## W₂MoGeSi₅ [Cm]
MACE-MPA-0 (machine-learned potential) results
cell volume: 248.5 Å³
number of formula units Z: 2